First-principles data

Within r2SCAN, the Sc-Zn-Al compound Sc2Zn3Al (P63/mmc) is found to have a heat of formation of -0.44 eV/atom.

Within PBEsol, PbBe4SSe4 (I-4m2) is found to have a frequency of the lowest Γ-point optical mode (negative values denote imaginary frequencies) of 15.36 1/cm.

Within r2SCAN+rVV10 shifted to the HSE06 gap, C21H14BrFO2S (P-1) is found to have an index of refraction at 589 nm along a principal axis tilted 34° from a of 1.72, a 589 nm refractive index along an indicatrix axis inclined at 8° to b of 1.92 and a refractive index at 589 nm at 31° to the c axis of 2.30.

Cl substituting for O in copper magnesium oxide (Cu2MgO4) (I41/a) was studied in r2SCAN with HSE06 band edges (remark: further charges may be stable), where its (+1/0) thermodynamic transition level above the valence band edge equals 2.00 eV and its (+1/0) thermodynamic transition level below the conduction band edge equals 0.12 eV.

the tetragonal Zr9S2(001)/monoclinic TaAs2(20-1) interface was studied in r2SCAN+rVV10, where its ideal work of separation (W_sep) equals 3.50 J m⁻², its shortest distance across the interface equals 2.56 Å and its work function of Zr9S2 minus that of TaAs2 equals -1.51 eV.

The (100) surface of CsAgF3 (I4/mcm) (ending in F over CsAgF) was studied in r2SCAN, where its surface energy per unit area equals 0.32 J m⁻².

Within HSE06, SrSnV2O8 (C2/c) is found to have a theoretical E_g^dir of 5.09 eV, a theoretical band gap with SOC of 4.86 eV and a theoretical direct gap E_g,dir with spin-orbit coupling included of 5.09 eV.

potassium plutonium fluoride (K3PuF6) (P21/c) was studied in r2SCAN+U, where its magnetization equals 0.30 T.

Pd(IO3)2 (Pbca) was studied in r2SCAN+rVV10, where its average atomic basin volume of palladium from Bader analysis equals 16.7 Å³, its average atomic basin volume of iodine from Bader analysis equals 15.8 Å³ and its average atomic basin volume of oxygen from Bader analysis equals 13.5 Å³.

francium chromium selenide (FrCrSe2) (R3m) was studied in HSE12s, where its theoretical E_g equals 1.51 eV.

Within r2SCAN+rVV10, P2S7 (P21/c) is found to have a theoretical E_g of 2.26 eV.

Within r2SCAN, the Ni-Pd-Au compound NiPd14Au (Amm2) is found to have a net magnetization of 0.39 Bohr magnetons per atom.

Within r2SCAN+SOC, RbVP2O7 (P21/c) is found to have a V orbital moment for magnetization along the b axis of -0.031 μ_B.

Within r2SCAN shifted to the HSE06 gap, YIn3S6 (P21/m) is found to have a theoretical absorption onset relative to the band gap of 0.32 eV, a direct absorption edge (α = 10 μm⁻¹) of 3.00 eV, a direct optical absorption coefficient α at λ = 589 nm of 0.00 per μm and a photovoltaic efficiency limit of a 0.5 μm film from direct optical transitions of 14.4 %.

Within r2SCAN, Ag2TiF8 (P-3m1) is found to have an energy above hull (E_hull) of 70 meV per atom, an E_coh per atom of 3.89 eV/atom and a density of 4.51 g/cm3.

lanthanum copper phosphide (LaCu4P3) (P4/nmm) was studied in r2SCAN, where its electronic DOS at the Fermi energy equals 0.14 per eV per atom.